DFT results

La-Pd-Zn compound La6Pd13Zn4 (space group Im-3m); r2SCAN; elastic constant C11: 139 GPa; elastic constant C12: 89.0 GPa; elastic constant C44: 46.5 GPa
Ti-Ni-Ru-Ir compound TiNiRuIr (space group Pmmm); r2SCAN; elastic constant C44: 175 GPa; elastic constant C55: 182 GPa; elastic constant C66: 180 GPa
Cu2GaAsSe4 (space group I-42m); r2SCAN (remark: elastically unstable); elastic constant C11: 78.9 GPa; elastic constant C12: 60.1 GPa; elastic constant C13: 55.2 GPa; elastic constant C33: 80.4 GPa; elastic constant C44: -13.1 GPa; elastic constant C66: 0.1 GPa
Sc4TeSe2 (space group Cmcm); r2SCAN; elastic constant C44: 19.2 GPa; elastic constant C55: 33.4 GPa; elastic constant C66: 59.8 GPa
lanthanum nickel silver silicide LaNiAgSi2 (space group P4/nmm); r2SCAN; elastic constant C11: 204 GPa; elastic constant C12: 57.0 GPa; elastic constant C13: 81.6 GPa; elastic constant C33: 185 GPa; elastic constant C44: 82.6 GPa; elastic constant C66: 54.8 GPa
ordered Ta0.5Nb0.5Pt (space group Cmmm); r2SCAN; elastic constant C44: 161 GPa; elastic constant C55: 54.9 GPa; elastic constant C66: 161 GPa
Cu2Al6O5(BO3)4 (space group Cm); r2SCAN; elastic constant C46: -2.1 GPa
Ni-Rh-Al compound NiRhAl2 (space group P4/mmm); r2SCAN; elastic constant C11: 278 GPa; elastic constant C12: 144 GPa; elastic constant C13: 164 GPa; elastic constant C33: 251 GPa; elastic constant C44: 128 GPa; elastic constant C66: 125 GPa
BaCaMn2O5 (space group P4/mmm); r²SCAN+U; elastic constant C11: 306 GPa; elastic constant C12: 144 GPa; elastic constant C13: 57.2 GPa; elastic constant C33: 186 GPa; elastic constant C44: 68.7 GPa; elastic constant C66: 145 GPa
AgTa2Te4 (space group Pm); r²SCAN+rVV10; elastic constant C46: -0.6 GPa
Ba-Mg-Ga compound BaMg6Ga4 (space group P-6m2); r2SCAN; elastic constant C11: 79.3 GPa; elastic constant C12: 30.5 GPa; elastic constant C13: 23.8 GPa; elastic constant C33: 101 GPa; elastic constant C44: 44.0 GPa
Ba4Sb2O (space group P21/m); r²SCAN+rVV10; elastic constant C11: 43.5 GPa; elastic constant C12: 11.0 GPa; elastic constant C13: 17.2 GPa; elastic constant C22: 42.8 GPa; elastic constant C23: 13.2 GPa; elastic constant C33: 67.6 GPa
La2InSbO7 (space group Imma); r2SCAN; elastic constant C44: 88.1 GPa; elastic constant C55: 78.3 GPa; elastic constant C66: 73.5 GPa
Nb5Pd4Au (space group P4/mmm); r2SCAN; elastic constant C11: 353 GPa; elastic constant C12: 94.3 GPa; elastic constant C13: 153 GPa; elastic constant C33: 316 GPa; elastic constant C44: 116 GPa; elastic constant C66: 21.7 GPa
indium tin oxide In3SnO6 (space group R-3); r2SCAN; elastic constant C11: 231 GPa; elastic constant C12: 112 GPa; elastic constant C13: 121 GPa; elastic constant C33: 196 GPa; elastic constant C44: 52.8 GPa; elastic constant C14: -5.7 GPa
La-Ag compound La5Ag4 (space group C2/m); r2SCAN; elastic constant C46: -0.1 GPa